DFT results

formula & space group & method & result \\
\hline
MgZn$_5$Se$_6$ & P3m1 & r2SCAN meta-GGA & volume of the conventional unit cell (Z = 1) 279.6 Å³; volume per atom 23.30 Å³ \\
TeO$_2$ & P2$_1$/m & r2SCAN+D4 & volume of the conventional unit cell 94.32 Å³; number of formula units Z 2 \\
CdHg$_2$SSe$_2$ & Cmc2$_1$ & PET-MAD-S 1.6+D3(BJ) (machine-learned potential) & volume of the conventional unit cell (Z = 4) 666.2 Å³ \\
Y2Ir5B4 & Fmmm & r2SCAN meta-GGA & volume of the conventional unit cell 605.4 Å³; number of formula units Z 4; volume per atom 13.76 Å³ \\
In$_3$GaPAs$_3$ & Cm & r2SCAN meta-GGA & volume of the conventional unit cell 420.8 Å³; number of formula units Z 2 \\
Tl$_9$CeTe$_6$ & I4/m & r2SCAN+rVV10 & volume of the conventional unit cell 1053 Å³; number of formula units Z 2 \\
Fe$_4$O$_3$F$_5$ & Amm2 & DFT (PBE) & volume of the conventional unit cell 274.0 Å³; number of formula units Z 2; volume per atom 11.41 Å³ \\
Te$_6$ICl$_2$ & Cm & r2SCAN+rVV10 & volume of the conventional unit cell (36 atoms) 1210 Å³; volume per atom 33.62 Å³ \\
GdKO2 & R-3m & SevenNet-0 (machine-learned potential) & volume of the conventional unit cell (hexagonal axes, Z = 3) 235.9 Å³ \\
Cs$_2$NbOF$_5$ & I4mm & r2SCAN meta-GGA & volume of the conventional unit cell (18 atoms) 389.3 Å³ \\
Ca3Pd2Ag & P4/mmm & r2SCAN meta-GGA & volume of the conventional unit cell 136.1 Å³; number of atoms in the cell 6 \\
monoclinic ZrO2 & P21/c & r2SCANh & volume of the conventional unit cell 140.8 Å³; number of atoms in the cell 12 \\
LiFeO$_2$ & I4$_1$/amd & DFT (PBEsol) & volume of the conventional unit cell 130.0 Å³; number of formula units Z 4 \\
NiSe$_2$ & Pnnm & r2SCAN+rVV10 & volume of the conventional unit cell (Z = 6) 321.8 Å³ \\
SnPb$_2$O$_4$ & Pmc2$_1$ & DFT (PBEsol) & volume of the conventional unit cell (Z = 4) 505.6 Å³ \\
hexahydroborite (Ca[B(OH)$_4$]$_2$·2H$_2$O) & - & r2SCAN+rVV10 & volume of the conventional unit cell (50 atoms) 389.0 Å³ \\
UPt$_2$Sn$_2$ & P4/nmm & r2SCAN meta-GGA & volume of the conventional unit cell (Z = 2) 222.6 Å³ \\
UBiTe & P4/nmm & SevenNet-0 (machine-learned potential) & volume of the conventional unit cell 179.6 Å³; number of formula units Z 2 \\
Sc$_3$CuS & Cmcm & r2SCAN meta-GGA & volume of the conventional unit cell (Z = 4) 389.0 Å³ \\
Li$_3$Mg$_3$AlP$_4$ & F$\bar{4}$3m & r2SCANh & volume of the conventional unit cell 1666 Å³; number of atoms in the cell 88 \\
YMoO3 & R-3 & r2SCAN+U & volume of the conventional unit cell (hexagonal axes) 399.9 Å³; number of formula units Z 6 \\
TiSi$_3$O$_8$ & P3m1 & SevenNet-l3i5 (machine-learned potential) & volume of the conventional unit cell (Z = 1) 228.2 Å³ \\
La$_4$Co$_4$O$_{11}$ & Pm & r2SCAN+U & volume of the conventional unit cell (Z = 1) 240.0 Å³ \\
SrMgAu$_2$Sn & I$\bar{4}$m2 & HISS & volume of the conventional unit cell 243.8 Å³; number of formula units Z 2 \\
Fe$_6$PtNi & P4/mmm & DFT (PBEsol) & volume of the conventional unit cell 94.50 Å³; number of formula units Z 1; volume per atom 11.81 Å³ \\
Ba2AuH2 & I4/mmm & r2SCAN meta-GGA & volume of the conventional unit cell 250.1 Å³; number of formula units Z 2 \\
Ti3P2S3 & P-62m & DFT (PBEsol) & volume of the conventional unit cell 129.9 Å³; number of formula units Z 1 \\
TiW2O8 & C2/c & r2SCAN meta-GGA & volume of the conventional unit cell (44 atoms) 520.1 Å³ \\
HfTiAu & P4/nmm & r2SCAN meta-GGA & volume of the conventional unit cell (Z = 2) 111.3 Å³ \\
ZrSn$_3$S$_8$ & R$\bar{3}$m & PW91 & volume of the conventional unit cell (hexagonal axes) 890.0 Å³; number of atoms in the cell 36 \\
Zr$_2$WN$_3$ & Immm & HSE06 hybrid DFT & volume of the conventional unit cell (12 atoms) 134.1 Å³ \\
CaNiCuGe$_2$ & I$\bar{4}$m2 & r2SCAN meta-GGA & volume of the conventional unit cell 167.8 Å³; number of atoms in the cell 10 \\